crystal  space group  theory  remark  net magnetic moment [μB/formula unit]
tetragonal Cr₄MnGaSi₂  I4/mcm  r²SCAN  -  2.71
CuTiTeO5  P21/c  r2SCAN+rVV10  -  0.00
NiSiO3  R-3  BLYP  other calculations of this phase find no net moment  2.0
cubic Sc₃MgO  Pm3̄m  r²SCAN  -  0.00
ZnGeP2  Pna21  r²SCAN  -  0.00
rhombohedral MgTiV(PO₄)₃  R3c  r2SCAN+U  the magnetic order is undecided  2.00
orthorhombic SrAl₂Se₄  Cccm  r2SCAN+rVV10  -  0.00
orthorhombic MgNi₄S₅  Amm2  r2SCAN+rVV10  the magnetic order is undecided  0.00
moissanite-6H (silicon carbide)  -  r²SCAN  -  0.00
tetragonal Li₂NiIn₈  P4/mmm  r²SCAN  -  0.00
RuAg2S2F4  C2/m  DFT-LDA  another spin order may be lower  1.02
monoclinic Rb₂Ge₂S₅  C2/c  r2SCAN+rVV10  -  0.00
tetragonal Ba₂CeMoO₆  I4/m  r2SCAN+U  -  0.00
cubic Ti₃Re  Fm3̄m  r²SCAN  -  2.51
TiCoAuIn  P4/nmm  r²SCAN  -  0.00
LaNbO4  P3121  r²SCAN  -  0.00
hexagonal Y₆MnTe₂  P6̄2m  r2SCAN+rVV10  -  0.62
K2Au3Pb  P63/mmc  r²SCAN  -  0.00
tetragonal LiMn₂Rh₃  P4/mmm  GGA-PBEsol  another spin order may be lower  6.85
tetragonal SmOF (samarium oxyfluoride)  P4/nmm  GGA-PBEsol  other calculations of this phase find no net moment  5.00
triclinic LaAgNb₄O₁₂  P1  r²SCAN  -  0.00
CuNi2O3  I4/mmm  DFT-LDA  -  0.00
trigonal HfV₂S₂Se₄  P3m1  rVV10  another spin order may be lower  2.09
monoclinic PtTiO₄  P2₁/m  r²SCAN  -  0.00